Task: estimate the diffusion Monte Carlo on cohesion (with LDA's fixed nodes, against r²SCAN+rVV10) result for zirconium triselenide (P21/m).
Answer: cohesive energy correction ΔE_coh from diffusion quantum Monte Carlo -0.14 eV per atom